Meep, on r2SCAN run on LaCoGe (space group P4/nmm) finished: wire-grid extinction ratio at 193 nm = 18.0 dB, wire-grid transmittance at 193 nm = 28 %